DFT results

| formula | space group | method | result |
|---|---|---|---|
| skutterudite Ru$_4$LaSb$_{12}$ | - | PBEsol | unit cell volume (Z = 2) 795.9 Å³ |
| MoWSe$_2$Te$_2$ | Pm | PET-OMat-S+D3(BJ) (machine-learned potential) | unit cell volume 135.0 Å³; number of formula units Z 1; volume per atom 22.50 Å³ |
| ZnNb$_2$Zr$_2$ | I4/mmm | SCAN | unit cell volume 190.2 Å³; number of atoms in the cell 10 |
| CuNi5Al2 | I4/mmm | r2SCAN | unit cell volume 177.0 Å³; number of atoms in the cell 16 |
| PtRb$_2$ | Fm$\bar{3}$m | rev-vdW-DF2 | unit cell volume 479.3 Å³; number of formula units Z 4 |
| Cu$_4$Ag$_2$AsPS$_8$ | Pm | LDA | unit cell volume 290.6 Å³; number of atoms in the cell 16 |
| AlGa$_2$KF$_6$ | Fm$\bar{3}$m | r2SCAN | unit cell volume (Z = 4) 622.4 Å³ |
| PtAlNbO6 | P1 | r2SCAN | unit cell volume (18 atoms) 186.8 Å³ |
| HgO (mercuric oxide) | P3$_2$21 | vdW-DF-C09 | unit cell volume (6 atoms) 86.55 Å³ |
| Nb$_2$ZrHfO$_8$ | C2/m | MACE-MPA-0 (machine-learned potential) | unit cell volume 304.2 Å³; number of formula units Z 2 |
| La$_4$GeAsSe$_2$ | P2/m | r2SCAN | unit cell volume (Z = 1) 236.7 Å³ |
| AlCoTcSi | F$\bar{4}$3m | PBEsol | unit cell volume (16 atoms) 191.2 Å³ |
| BePd$_3$Ca$_2$ | R$\bar{3}$m | r2SCAN | unit cell volume (hexagonal axes) 951.5 Å³; number of formula units Z 9 |
| In$_4$HgAs$_4$S | R3m | HISS | unit cell volume (hexagonal axes, Z = 3) 823.7 Å³ |
| Pt$_8$U | I4/mmm | r2SCAN+rVV10 | unit cell volume 289.1 Å³; number of formula units Z 2 |
| Rh$_8$Ga$_7$MgF$_{48}$ | R$\bar{3}$ | r2SCAN0 | unit cell volume (hexagonal axes) 2223 Å³; number of atoms in the cell 192 |